Simulation summary

At the r2SCAN+U level, NaV2O4 (space group C2/c) shows an electron DOS mass m$_{de}$ of 4.7 m_0, a CB effective density of states at 300 K of 2.6e+20 cm⁻³, an energy offset of the next same-spin conduction band of 0.00 eV, a spin splitting between the conduction band edges of 0.93 eV, a valence-band hole effective mass of 2.2 m_0 and a valence band DOS mass of 1.7 m_0.
At the r2SCAN+U level, orthorhombic NiTl$_2$Cl$_3$F (space group Immm) shows an electron DOS mass m$_{de}$ of 8.3 m_0, a CB effective density of states at 300 K of 6e+20 cm⁻³, an energy offset of the next same-spin conduction band of 0.36 eV, a valence-band hole effective mass of 0.73 m_0, a valence band DOS mass of 1.8 m_0 and a N$_v$ at 300 K of 6.1e+19 cm⁻³.
At the r2SCAN+rVV10 level, Ba2Ge2Se5 (space group Pnma) shows an electron DOS mass m$_{de}$ of 1.7 m_0, a CB effective density of states at 300 K of 5.6e+19 cm⁻³, a gap to the next-higher conduction band of 0.00 eV, a valence-band hole effective mass of 1.6 m_0, a valence band DOS mass of 3.6 m_0 and a N$_v$ at 300 K of 1.7e+20 cm⁻³.
At the r2SCAN+rVV10 level, monoclinic ThPbTe$_3$ (space group P2$_1$/m) shows an electron DOS mass m$_{de}$ of 2.0 m_0, a CB effective density of states at 300 K of 6.9e+19 cm⁻³, a gap to the next-higher conduction band of 0.01 eV, a valence-band hole effective mass of 0.70 m_0, a valence band DOS mass of 0.68 m_0 and a N$_v$ at 300 K of 1.4e+19 cm⁻³.
At the r2SCAN+U level, In3MoO7 (space group P21) shows an electron DOS mass m$_{de}$ of 0.20 m_0, a CB effective density of states at 300 K of 2.3e+18 cm⁻³, an energy offset of the next same-spin conduction band of 1.40 eV, a spin splitting between the conduction band edges of 0.34 eV, a valence-band hole effective mass of 5.3 m_0 and a valence band DOS mass of 9.3 m_0.
According to r²SCAN, orthorhombic ZrBa$_3$F$_{10}$ (space group Cmcm) has an electron DOS mass m$_{de}$ of 11 m_0, a CB effective density of states at 300 K of 9.6e+20 cm⁻³, a gap to the next-higher conduction band of 0.00 eV, a valence-band hole effective mass of 14 m_0, a valence band DOS mass of 12 m_0 and a N$_v$ at 300 K of 1.1e+21 cm⁻³.
At the r2SCAN+rVV10 level, monoclinic C$_{14}$H$_{10}$N$_2$ (space group P2$_1$/c) shows an electron DOS mass m$_{de}$ of 8.7 m_0, a CB effective density of states at 300 K of 6.4e+20 cm⁻³, a gap to the next-higher conduction band of 0.00 eV, a valence-band hole effective mass of 6.2 m_0, a valence band DOS mass of 10 m_0 and a N$_v$ at 300 K of 8.4e+20 cm⁻³.
According to r2SCAN+rVV10, Tl2CeGeSe4 (space group P2/m) has an electron DOS mass m$_{de}$ of 19 m_0, a CB effective density of states at 300 K of 2.1e+21 cm⁻³, a gap to the next-higher conduction band of 0.00 eV, a valence-band hole effective mass of 0.60 m_0, a valence band DOS mass of 1.5 m_0 and a N$_v$ at 300 K of 4.6e+19 cm⁻³.